Simulation summary

Crystal & Space group & System & Method & Remark & Result \\
\hline
LaAs$_{3}$O$_{9}$ & C222$_{1}$ & - & r2SCAN meta-GGA & without LO-TO splitting & highest Γ-point phonon frequency 974 1/cm \\
CdCu$_{2}$SiSe$_{2}$S$_{2}$ & C2 & lithium dopant on a cadmium site, under the most favorable growth conditions for the defect & r2SCAN with HSE06 band edges & - & defect formation energy ΔH$_{D}$,q (q = 0, E$_{F}$ = E$_{V}$) 0.78 eV; defect formation energy ΔH$_{D}$,q (q = -1, E$_{F}$ = E$_{V}$) 0.87 eV \\
Au$_{4}$NbMg$_{3}$ & P4/mmm & - & HSE06 hybrid DFT & - & bulk modulus B 106 GPa \\
Ga$_{4}$Zn$_{2}$Ti$_{3}$ & C2/m & - & r2SCAN meta-GGA & - & electric field gradient V$_{zz}$ at Zn 2.85 ×10²¹ V/m²; η$_{Q}$(Zn) 0.04; magnitude of the Zn quadrupole coupling constant 8.40 MHz; highest Zn NQR frequency 2.52 MHz \\
SrH$_{2}$Se$_{2}$O$_{6}$ & P$\bar{1}$ & negative charge carriers (e⁻) & r2SCAN + SOC & The electrons are so heavy that they may hop rather than move in bands, which the calculation assumes & S (900 K, doping 1e+18 cm⁻³) -832 μV K⁻¹; S (900 K, doping 1e+19 cm⁻³) -634 μV K⁻¹; S (900 K, doping 1e+20 cm⁻³) -435 μV K⁻¹; S (900 K, doping 1e+21 cm⁻³) -237 μV K⁻¹ \\
ZrTaV2Se6 & C2/m & - & r2SCAN+rVV10 & - & ΔH$_{f}$ -0.89 eV/atom \\
Y4Ni3Ge12 & Pmm2 & - & r2SCAN meta-GGA & - & number of 4p electrons per germanium atom in filled states 2.8; centre of gravity of the occupied Ge 4p states with respect to the Fermi energy -3.56 eV \\
Sn$_{2}$YNaCl$_{8}$ & P2/m & - & HSE06 hybrid DFT & - & computed bandgap energy 3.95 eV \\
(311)-oriented ReOsBaNaO$_{6}$ surface & F$\bar{4}$3m & - & r2SCAN meta-GGA & - & surface formation energy 1.27 J/m² \\
Sr$_{4}$SeS$_{3}$ & C2/m & - & r2SCAN+rVV10 & - & m*$_{DOS}$ (electrons) 1.0 m_0; effective density of states for electrons at T = 300 K 2.5e+19 cm⁻³; energy difference between the first and second conduction bands 0.84 eV; hole mass 0.93 m_0; density-of-states mass m$_{d}$* for holes 1.1 m_0; effective density of states at the valence band edge at 300 K 3.1e+19 cm⁻³ \\
BaIn2O4 & I4/mmm & on the lattice of SrIn2O4 & r2SCAN+D3(BJ) & - & avg. NN distance r$_{NN}$ 2.098 Å; average distance from the Ba site to its 8 nearest neighbors 2.668 Å \\
Ti$_{2}$Si$_{2}$O$_{7}$ & P2$_{1}$/c & - & r2SCAN+U & - & atomic volume 11.0 Å³ per atom \\
MnMg$_{3}$Te$_{4}$ & P$\bar{4}$m2 & - & r2SCAN meta-GGA & - & crystal density 3.99 g/cm^3; decomposition energy (negative if stable) 8 meV per atom; crystal binding energy relative to isolated atoms 3.12 eV/atom \\
Si$_{2}$CN$_{4}$ & Aea2 & titanium at an interstitial site & DD-RSH-CAM & - & FWHM at 300 K of the luminescence from hole capture by a centre of charge +1 1.01 eV \\
Rh$_{3}$FeV$_{2}$ & Cmmm & - & r2SCAN meta-GGA & - & magnetic moment on the vanadium atom -1.25 Bohr magnetons; magnetic moment on the iron atom 2.99 Bohr magnetons \\
ScCuCaTe$_{3}$ & P2$_{1}$/m & - & r2SCAN + SOC & The undoped crystal's own electrons and holes change the coefficient by 10 μV/K or more up to 10¹⁹ per cm³ at 600 K and up to 10²⁰ at 900 K, and the second set's often at heavier doping and lower temperature too. Those values, of which some even have their sign reversed, hang on the gap, and on giving electrons and holes the same relaxation time. r2SCAN usually makes a gap too narrow. HSE06 gives these bands a gap of 0.70 eV & intrinsic conductivity normalised by the relaxation time τ at 300 K 0.011 ×10¹⁸ per Ω m s; intrinsic conductivity normalised by the relaxation time τ at 600 K 0.37 ×10¹⁸ per Ω m s; intrinsic conductivity normalised by the relaxation time τ at 900 K 1.4 ×10¹⁸ per Ω m s \\